crystal, symmetry, functional, ΔE(VB1–VB2) [eV]
Li₃Tm₃ZrS₈, R3̄m, r2SCAN, 0.01
Na₂PbRh₂O₆, C2/m, r2SCAN, 0.00
C₁₉H₁₃N, P1̄, r2SCAN+rVV10, 0.00
LiErS2, R-3m, r2SCAN, 0.04
KH₂S₄, P1, r2SCAN+rVV10, 0.09
C₁₆H₁₆N₂O₅Zn, P1̄, r2SCAN+rVV10, 0.00
Ag₂MgF₄, Cmmm, r2SCAN, 0.02
C2H6O2N4, P21/c, r2SCAN+rVV10, 0.02
Rb3CaMg2F9, P-3m1, r2SCAN, 0.00
MgCdSe2, Pc, r2SCAN+rVV10, 0.01
C6H10N20O6, P-1, r2SCAN+rVV10, 0.29
stephanite (Ag₅SbS₄), -, r2SCAN, 0.03
BaBe2As2, I4/mmm, r2SCAN, 0.00
K₃PmSb₂Te₆, C2/m, r2SCAN+rVV10, 0.14